First-principles data

r²SCAN gives KNa4Pd3F12 (Im-3) a formation energy from the elements of -2.2 eV atom⁻¹.
r²SCAN predicts that CuInSeS (I2_12_12_1) has a formation energy from the elements of -0.6 eV atom⁻¹.
r²SCAN gives Pb2HfTiO6 (Pc) a formation energy from the elements of -2.6 eV atom⁻¹.
r²SCAN gives Sr3Pt4Ga2 (C2/m) a formation energy from the elements of -0.9 eV atom⁻¹.